Q: What does r²SCAN with HSE06 band edges give for a S-site vacancy in K2Ag4S3 (C2/m) (site 4i at 0.03 0 0.78, in the growth that favours it most) (remark: further charges may be stable)?
A: The formation energy E_f of the defect with charge +2 for a Fermi level at the top of the valence band is 0.87 eV, the formation energy E_f of the defect with charge +1 for a Fermi level at the top of the valence band is 1.19 eV and the formation energy E_f of the defect with charge 0 for a Fermi level at the top of the valence band is 1.49 eV.

Q: What does r²SCAN with HSE06 band edges give for Zr incorporated on the Sc sublattice in Sc3Ga5O12 (Ia-3d) (in the growth that favours it most) (remark: further charges may be stable)?
A: The formation energy E_f of the defect with charge +1 for a Fermi level at the top of the valence band is -3.35 eV, the formation energy E_f of the defect with charge 0 for a Fermi level at the top of the valence band is 1.29 eV and the formation energy E_f of the defect with charge -1 for a Fermi level at the top of the valence band is 7.46 eV.

Task: estimate the r²SCAN with HSE06 band edges result for a Si-site vacancy in pseudowollastonite-type YSiO2N (C2/c) (site 8f at 0.22 0.46 0.12, in the growth that favours it most) (remark: further charges may be stable; By its imaginary polar vibration the perfect crystal would distort at 0 K, and these numbers are for the undistorted form).
Answer: formation energy E_f of the defect with charge -4 for a Fermi level at the top of the valence band 18.17 eV

Q: What does r²SCAN+rVV10 with HSE06 band edges give for Ni incorporated on the Al sublattice in CdAlSbS (R3m) (in the growth that favours it most)?
A: The formation energy E_f of the defect with charge +1 for a Fermi level at the top of the valence band is 2.94 eV, the formation energy E_f of the defect with charge 0 for a Fermi level at the top of the valence band is 2.79 eV, the formation energy E_f of the defect with charge -1 for a Fermi level at the top of the valence band is 3.35 eV and the formation energy E_f of the defect with charge -2 for a Fermi level at the top of the valence band is 4.88 eV.

Q: What does r²SCAN+rVV10 with HSE06 band edges give for Mg incorporated on the Ca sublattice in rock-salt CaSe (in the growth that favours it most)?
A: The formation energy E_f of the defect with charge 0 for a Fermi level at the top of the valence band is 0.27 eV.

Q: What does r²SCAN with HSE06 band edges give for a Cu self-interstitial in bytízite (Cu3SbSe3) (in the growth that favours it most)?
A: The formation energy E_f of the defect with charge +1 for a Fermi level at the top of the valence band is 0.04 eV and the formation energy E_f of the defect with charge -1 for a Fermi level at the top of the valence band is 1.94 eV.

Task: estimate the r²SCAN with HSE06 band edges result for V on Ti's site in Bi2Ti2O7 (C2/m) (in the growth that favours it most).
Answer: formation energy E_f of the defect with charge +1 for a Fermi level at the top of the valence band -2.02 eV, formation energy E_f of the defect with charge 0 for a Fermi level at the top of the valence band 0.54 eV and formation energy E_f of the defect with charge -1 for a Fermi level at the top of the valence band 3.34 eV

Q: What does r²SCAN+rVV10 with HSE06 band edges give for P incorporated on the Se sublattice in BiSe2 (C2/m) (site 4i at 0.42 0 0.04, in the growth that favours it most) (remark: further charges may be stable)?
A: The formation energy E_f of the defect with charge +3 for a Fermi level at the top of the valence band is 0.00 eV, the formation energy E_f of the defect with charge +1 for a Fermi level at the top of the valence band is 1.30 eV and the formation energy E_f of the defect with charge -1 for a Fermi level at the top of the valence band is 1.89 eV.

Task: estimate the r²SCAN with HSE06 band edges result for N on O's site in MgCdO2 (Cm) (site 2a at 0.31 0 0.46, in the growth that favours it most).
Answer: formation energy E_f of the defect with charge +1 for a Fermi level at the top of the valence band 2.50 eV, formation energy E_f of the defect with charge 0 for a Fermi level at the top of the valence band 3.33 eV and formation energy E_f of the defect with charge -1 for a Fermi level at the top of the valence band 5.44 eV

Q: What does r²SCAN with HSE06 band edges give for F incorporated on the O sublattice in Sn2O(CN2) (Pccn) (in equilibrium with the phases into which the crystal would decompose)?
A: The formation energy E_f of the defect with charge -1 for a Fermi level at the top of the valence band is 3.23 eV.

Q: What does r²SCAN with HSE06 band edges give for a S self-interstitial in Zn3Se2S (Cc) (in the growth that favours it most) (remark: further charges may be stable)?
A: The formation energy E_f of the defect with charge 0 for a Fermi level at the top of the valence band is 2.47 eV and the formation energy E_f of the defect with charge -2 for a Fermi level at the top of the valence band is 7.80 eV.

Q: What does r²SCAN with HSE06 band edges give for Cu on the Al site in CuAlTeSe (Cc) (in the growth that favours it most) (remark: further charges may be stable)?
A: The formation energy E_f of the defect with charge -1 for a Fermi level at the top of the valence band is 1.27 eV, the formation energy E_f of the defect with charge -2 for a Fermi level at the top of the valence band is 2.55 eV and the formation energy E_f of the defect with charge -3 for a Fermi level at the top of the valence band is 5.56 eV.

Q: What does r²SCAN with HSE06 band edges give for H in an interstitial position in GeIrSe (P2_1) (in the growth that favours it most) (remark: further charges may be stable)?
A: The formation energy E_f of the defect with charge +1 for a Fermi level at the top of the valence band is 0.39 eV and the formation energy E_f of the defect with charge 0 for a Fermi level at the top of the valence band is 1.58 eV.

Task: estimate the r²SCAN+rVV10 with HSE06 band edges result for Li incorporated on the Cd sublattice in CdZnTe2 (P-4m2) (in the growth that favours it most).
Answer: formation energy E_f of the defect with charge +1 for a Fermi level at the top of the valence band 1.35 eV, formation energy E_f of the defect with charge 0 for a Fermi level at the top of the valence band 0.82 eV and formation energy E_f of the defect with charge -1 for a Fermi level at the top of the valence band 0.89 eV

Q: What does r²SCAN+rVV10 with HSE06 band edges give for an As-site vacancy in Mg2SnSiAs4 (I-4) (in the growth that favours it most)?
A: The formation energy E_f of the defect with charge +3 for a Fermi level at the top of the valence band is 1.86 eV, the formation energy E_f of the defect with charge +2 for a Fermi level at the top of the valence band is 1.69 eV, the formation energy E_f of the defect with charge +1 for a Fermi level at the top of the valence band is 1.52 eV, the formation energy E_f of the defect with charge 0 for a Fermi level at the top of the valence band is 2.31 eV and the formation energy E_f of the defect with charge -1 for a Fermi level at the top of the valence band is 3.36 eV.

Q: What does r²SCAN+rVV10 with HSE06 band edges give for Fe incorporated on the Bi sublattice in BiPS4 (Ibca) (site 8e at 0 0.25 0.11, in the growth that favours it most) (remark: further charges may be stable)?
A: The formation energy E_f of the defect with charge -3 for a Fermi level at the top of the valence band is 7.40 eV.

Q: What does r²SCAN with HSE06 band edges give for F on O's site in CaCrO4 (I41/amd) (in the growth that favours it most)?
A: The formation energy E_f of the defect with charge +1 for a Fermi level at the top of the valence band is -0.98 eV and the formation energy E_f of the defect with charge 0 for a Fermi level at the top of the valence band is 1.34 eV.

Task: estimate the r²SCAN+rVV10 with HSE06 band edges result for Ni on Ge's site in GeS2 (P42/nmc) (in the growth that favours it most) (remark: further charges may be stable).
Answer: formation energy E_f of the defect with charge 0 for a Fermi level at the top of the valence band 1.84 eV, formation energy E_f of the defect with charge -1 for a Fermi level at the top of the valence band 2.88 eV, formation energy E_f of the defect with charge -2 for a Fermi level at the top of the valence band 4.66 eV and formation energy E_f of the defect with charge -3 for a Fermi level at the top of the valence band 7.75 eV

Task: estimate the r²SCAN with HSE06 band edges result for Se incorporated on the S sublattice in NaS2 (I-42d) (site 16e at 0.03 0.25 0.3, in the growth that favours it most) (remark: further charges may be stable).
Answer: formation energy E_f of the defect with charge 0 for a Fermi level at the top of the valence band 0.11 eV

Q: What does r²SCAN+rVV10 with HSE06 band edges give for Sb vacancy in hexagonal GeSb2Te4 (R-3m) (in the growth that favours it most)?
A: The formation energy E_f of the defect with charge 0 for a Fermi level at the top of the valence band is 0.66 eV, the formation energy E_f of the defect with charge -1 for a Fermi level at the top of the valence band is 0.66 eV, the formation energy E_f of the defect with charge -2 for a Fermi level at the top of the valence band is 0.67 eV and the formation energy E_f of the defect with charge -3 for a Fermi level at the top of the valence band is 0.68 eV.

Q: What does r²SCAN+rVV10 with HSE06 band edges give for Se incorporated on the As sublattice in InAsS3 (Pnma) (in the growth that favours it most)?
A: The formation energy E_f of the defect with charge +1 for a Fermi level at the top of the valence band is 0.05 eV, the formation energy E_f of the defect with charge 0 for a Fermi level at the top of the valence band is 0.79 eV and the formation energy E_f of the defect with charge -1 for a Fermi level at the top of the valence band is 1.78 eV.

Q: What does r²SCAN+rVV10 with HSE06 band edges give for Si incorporated on the As sublattice in BaAs2 (Pc) (site 2a at 0.11 0.49 0.24, in the growth that favours it most)?
A: The formation energy E_f of the defect with charge +1 for a Fermi level at the top of the valence band is 1.74 eV, the formation energy E_f of the defect with charge 0 for a Fermi level at the top of the valence band is 1.72 eV and the formation energy E_f of the defect with charge -1 for a Fermi level at the top of the valence band is 1.75 eV.

Q: What does r²SCAN with HSE06 band edges give for Al on P's site in Ca3AlP3 (Pnma) (site 4c at 0.04 0.25 0.35, in the growth that favours it most)?
A: The formation energy E_f of the defect with charge +3 for a Fermi level at the top of the valence band is 1.62 eV, the formation energy E_f of the defect with charge +2 for a Fermi level at the top of the valence band is 1.15 eV, the formation energy E_f of the defect with charge +1 for a Fermi level at the top of the valence band is 1.47 eV, the formation energy E_f of the defect with charge 0 for a Fermi level at the top of the valence band is 1.95 eV, the formation energy E_f of the defect with charge -1 for a Fermi level at the top of the valence band is 2.94 eV and the formation energy E_f of the defect with charge -2 for a Fermi level at the top of the valence band is 4.62 eV.

Task: estimate the r²SCAN with HSE06 band edges result for a F self-interstitial in PtF4 (Fdd2) (in the growth that favours it most).
Answer: formation energy E_f of the defect with charge +1 for a Fermi level at the top of the valence band 1.43 eV, formation energy E_f of the defect with charge 0 for a Fermi level at the top of the valence band 2.08 eV and formation energy E_f of the defect with charge -1 for a Fermi level at the top of the valence band 4.09 eV